GGA-PBE gives tetragonal In4AlAs5 (I-4, tetragonal) a cell volume (20 atoms) of 565.1 Å³.

r²SCAN gives trigonal Sc3TaFe8 (P3m1, trigonal) a cell volume (Z = 1) of 171.5 Å³.

optPBE-vdW gives tetragonal Hf3TiCr2Ir2 (I4mm, tetragonal) a cell volume of 263.9 Å³ and a number of formula units Z of 2.

GGA-PBE gives TiWGe (P-62m) a cell volume of 143.3 Å³, a number of atoms in the cell of 9 and a volume per atom of 15.92 Å³.